Calculated properties

Hf$_{24}$CrGe$_{15}$ [Imm2, #44], single chromium impurity atom / DFT-r2SCAN (remark: with the Cr on Hf) / dopant solution energy 0.75 eV / dopant solution energy at the solubility limit 0.78 eV / change in supercell volume induced by a single dopant atom -5.0 Å^3 / dopant–vacancy binding energy 0.48 eV
La27Ir17Ga [P1], dilute Ga solute / DFT-r2SCAN (remark: with the Ga on La) / dopant solution energy -0.87 eV / dopant solution energy at the solubility limit 0.19 eV / change in supercell volume induced by a single dopant atom -3.2 Å^3 / dopant–vacancy binding energy 0.08 eV